[r²SCAN] LaOs4Sb12 (space group Im-3), 189Os Mössbauer spectrum: isomer shift δ at the Os site referred to the iridium-189 source = 0.78 mm/s
[r²SCAN] tetragonal LiPb2OsO6 (space group I4/m), 189Os Mössbauer spectrum: isomer shift δ at the Os site referred to the iridium-189 source = -1.65 mm/s
[r²SCAN] hexagonal Sc3OsAl3Si2 (space group P-62m), 189Os Mössbauer spectrum: isomer shift δ at the Os site referred to the iridium-189 source = -0.50 mm/s
[r2SCAN+rVV10] monoclinic Na2AgOsCl8 (space group P2/m), 189Os Mössbauer spectrum: isomer shift δ at the Os site referred to the iridium-189 source = 0.57 mm/s